Calculated properties

At the DFT-HSE06 level, Pb3Ge3S2Se2Te2 in Cm shows a cell volume V (24 atoms) of 675.5 Å³.

At the DFT-PBE level, LaMg2 in I41/amd shows a cell volume V of 338.9 Å³ and a number of formula units Z of 4.

According to DFT-PBE, Fe2Sr3O4Cl2 in I4/mmm has a unit cell volume of 362.1 Å³, a number of formula units Z of 2 and a volume per atom of 16.46 Å³.

According to SevenNet-l3i5 (machine-learned potential), TiV3O6 in R3 has a conventional cell volume (hexagonal axes, Z = 3) of 322.3 Å³.

At the DFT (LDA) level, NiAs-type CrSe (remark: not the ground state) shows a cell volume of 62.05 Å³ and a number of atoms in the cell of 4.

According to r²SCAN+U, NdVO3 in P21/m has a unit cell volume of 238.0 Å³ and a number of atoms in the cell of 20.

According to SevenNet-0 (machine-learned potential), Sc5RuAl4 in P4/mmm has a cell volume V of 188.6 Å³ and a number of formula units Z of 1.

At the DFT-HSE06 level, ZnBeS2 in Pmc21 shows a conventional cell volume of 135.6 Å³, a number of formula units Z of 2 and a volume per atom of 16.95 Å³.

According to PET-OMat-S (machine-learned potential), Co4NiTa in F-43m has a unit cell volume (24 atoms) of 286.9 Å³.

At the DFT-r2SCAN level, In2Cs3As3 in Cmme shows a cell volume (Z = 4) of 1283 Å³ and a volume per atom of 40.08 Å³.

According to revPBE+D3(BJ), spinel Si3N4 has a unit cell volume of 453.7 Å³ and a number of atoms in the cell of 56.

According to EAM (force field), CuNiCo in Imm2 has a volume of the unit cell of 67.56 Å³ and a number of atoms in the cell of 6.